Calculated properties

Y2ScRh3 (Cmmm) / r²SCAN / cell volume V (Z = 2) 225.8 Å³
BiSb2Se5 (P2/c) / r2SCAN+rVV10 / cell volume 1786 Å³ / number of atoms in the cell 64